Simulation summary

compound, symmetry, case, theory, result
CdZrSi₂O₇, C2, -4.5% uniaxial strain along [100], GW (G0W0@HSE06), computed energy gap 6.53 eV
LuScIn₂N₄, R-3m, -, PET-OMat-S+D3(BJ) (machine-learned potential), "minimum optical phonon frequency ω_min at the Γ point (imaginary modes negative) 76.98 cm-1; orientation-averaged phonon thermal conductivity at 300 K 9.057 W/mK; 300 K lattice thermal conductivity (LTC) transverse to the c axis 10.32 W/mK; c-axis phonon thermal conductivity κph at T = 300 K 6.521 W/mK; mean phonon thermal conductivity κph at 300 K, excluding phonon-isotope scattering 9.068 W/mK"